DFT results

[r2SCAN+rVV10] Fm-3m Ag(110) on P63/mmc MnBi(10-11), fit 3: W_sep = 1.86 J/m², minimum atom–atom distance between film and substrate = 2.65 Å, contact potential difference = 0.635 eV
[r2SCAN+rVV10] SrGd2O4(101) on a GeS2(001) substrate: W_sep = 0.45 J/m², minimum atom–atom distance between film and substrate = 1.85 Å, interface dipole Δ = -0.78 eV
[r2SCAN+rVV10] Al3Sc(111) on BeAl2O4(100) (olivine structure) (remark: this method failed a lab check: a work of adhesion's change between two substrates): W_sep = 1.66 J/m², W_adh (upper limit 2 × metal surface energy) = 1.66 J/m², contact angle (CA) = 84 °
[r2SCAN+rVV10] Si(100) on an AgInTe2(110) substrate, lattice match 2: W_sep = 1.20 J/m², minimum atom–atom distance between film and substrate = 2.39 Å, interface dipole Δ = 0.283 eV
[r2SCAN+rVV10] W(110) on Ni2Si(101) (Co2Si structure): W_sep = 4.92 J/m², W_adh (upper limit 2 × metal surface energy) = 4.92 J/m², contact angle (CA) = 75 °, interface distance d_int = 2.01 Å
[r2SCAN+rVV10] MoN(10-10) on a ZnGa2O4(100) substrate (remark: this method failed a lab check: work of separation): W_sep = 2.58 J/m²
[r2SCAN+rVV10] Ca4As2O(001) on a HfPdSn(100) substrate: W_sep = 1.76 J/m², minimum atom–atom distance between film and substrate = 2.78 Å, interface dipole Δ = -2.05 eV
[r2SCAN+rVV10] IrAs3(110) on a BaSnO3(110) substrate, lattice match 2: W_sep = 1.74 J/m², minimum atom–atom distance between film and substrate = 1.80 Å, interface dipole Δ = -0.169 eV
[r2SCAN+rVV10] rhombohedral BaTiO3(11-20) on an AlP(110) substrate: W_sep = 1.76 J/m², minimum atom–atom distance between film and substrate = 1.83 Å, interface dipole Δ = -2.21 eV
[r2SCAN+rVV10] Im-3m Na(110) on Pm-3m YbIn(110): W_sep = 0.868 J/m², minimum atom–atom distance between film and substrate = 3.23 Å, contact potential difference = -0.845 eV
[r2SCAN+rVV10] MgH2(101) on an InPO4(010) substrate: W_sep = 1.97 J/m², minimum atom–atom distance between film and substrate = 1.71 Å, interface dipole Δ = -0.89 eV
[r2SCAN+rVV10] InP(110) on an InVO4(001) substrate: W_sep = 1.10 J/m², minimum atom–atom distance between film and substrate = 1.60 Å, interface dipole Δ = -0.121 eV
[r2SCAN+rVV10] P63/mmc Al5C3N(0001) on P4mm BaTiO3(100): W_sep = 1.74 J/m², minimum atom–atom distance between film and substrate = 1.89 Å, interface dipole Δ = -0.336 eV
[r2SCAN+rVV10] Cu(111)/CaWO4(001) (scheelite structure) (remark: this method failed a lab check: a work of adhesion's change between two substrates): W_sep = 0.520 J/m², W_adh (upper limit 2 × metal surface energy) = 0.523 J/m², contact angle (CA) = 136 °
[r2SCAN+rVV10] LaRh2(110) on a Zn2V2O7(021) substrate (remark: this method failed a lab check: work of separation): W_sep = 1.95 J/m²
[r2SCAN+rVV10] P-4m2 Ga2AsP(112) [zincblende (110)] on F-43m ZrCoBi(110): W_sep = 1.55 J/m², minimum atom–atom distance between film and substrate = 2.34 Å, interface dipole Δ = 0.858 eV
[r2SCAN+rVV10] YInO3(11-20) on a SiGe(110) substrate: W_sep = 1.49 J/m², minimum atom–atom distance between film and substrate = 1.64 Å, interface dipole Δ = -0.758 eV
[r2SCAN+rVV10] R-3m Bi3Se4(0001) on I4/mmm KAgO(211) (remark: this method failed a lab check: work of separation): W_sep = 0.17 J/m²
[r2SCAN+rVV10] Fm-3m Ca(100) on I4/mmm TiAl3(001): W_sep = 1.85 J/m², minimum atom–atom distance between film and substrate = 3.18 Å, contact potential difference = -1.51 eV
[r2SCAN+rVV10] hexagonal Si3N4(0001) on a HfS2(0001) substrate: W_sep = 0.338 J/m², minimum atom–atom distance between film and substrate = 2.80 Å, interface dipole Δ = 0.747 eV
[r2SCAN+rVV10] CeO2(110) on a BiFeO3(11-20) substrate: W_sep = 1.88 J/m², minimum atom–atom distance between film and substrate = 2.19 Å, interface dipole Δ = -2.51 eV
[r2SCAN+rVV10] Os(0001) on a CoSi2(111) substrate, lattice match 2: W_sep = 4.45 J/m², minimum atom–atom distance between film and substrate = 2.31 Å, contact potential difference = 0.221 eV
[r2SCAN+rVV10] monoclinic Al2O3(100) on a BeO(10-10) substrate: W_sep = 0.55 J/m², minimum atom–atom distance between film and substrate = 2.07 Å, interface dipole Δ = 0.65 eV
[r2SCAN+rVV10] Hf3AlN(001) on an AlN(10-10) substrate (remark: this method failed a lab check: work of separation): W_sep = 2.39 J/m²